First-principles data

Compound & Symmetry & Functional & Remark & E_f [eV per atom] & measured \\
\hline
Ba2Ag3Zn4Ga intermetallic & #115 & r2SCAN & - & -0.23 & - \\
calcium titanium nitride (CaTiN2) & #59 & r2SCAN & - & -1.64 & - \\
ZrTa4Mo5 intermetallic & #123 & r2SCAN & - & -0.13 & - \\
strontium copper oxide (SrCu2O4) & #88 & PBEsol & - & -1.36 & - \\
calcium chromium molybdenum oxide (Ca2CrMoO6) & #14 & r²SCAN+U & - & -2.73 & - \\
Ag4IBr3 & Pmn21 & r²SCAN+rVV10 & - & -0.33 & - \\
strontium zinc oxide (SrZn4O5) & #12 & MACE-MPA-0 (machine-learned potential) & - & -1.66 & - \\
B-type yttrium oxide & - & r2SCAN & - & -3.84 & Y2O3 (Ia-3): formation enthalpy = -1906.7 kJ/mol \\
Tl3Y2USe6 & C2/m & r²SCAN+rVV10 & - & -1.47 & - \\
MoTi3C2Si2 & #25 & optB86b-vdW & doubtful: it includes the strain energy of another functional's geometry & -0.28 & - \\
Y2Zr2N3 & C2/m & r2SCAN & - & -1.67 & - \\
RbNaMg2As2 & P4mm & r²SCAN+rVV10 & - & -0.78 & - \\
uranium gold germanide (UAu4Ge2) & #65 & r2SCAN & - & -0.21 & - \\
Ru4IrPtNi2Al8 & #42 & LDA & doubtful: it includes the strain energy of another functional's geometry & -0.77 & - \\
TiPt4Al intermetallic & #65 & r²SCAN+SOC & - & -0.84 & - \\
RuPd12Pt3 & P4/mmm & r2SCAN & - & 0.02 & - \\
MgInGa intermetallic & #189 & r2SCAN & - & -0.07 & - \\
scandium nickel germanide (Sc2NiGe2) & #12 & r2SCAN & - & -0.85 & - \\
lithium hafnium aluminum carbide (LiHf4Al4C7) & #164 & r2SCAN & - & -0.64 & - \\
Li17MnTiTa17O36 & #8 & r2SCAN & - & -2.56 & - \\
SnSbBS4 & #4 & r²SCAN+rVV10 & - & -0.46 & - \\
gallium rhodium fluoride (GaRhF6) & #12 & r²SCAN+rVV10 & - & -2.30 & - \\
Ca4PrO(BO3)3 (praseodymium calcium oxyborate) & #8 & r2SCAN & - & -3.20 & - \\
SrEu2SbI3 & P4/mmm & r²SCAN+rVV10 & - & -1.69 & - \\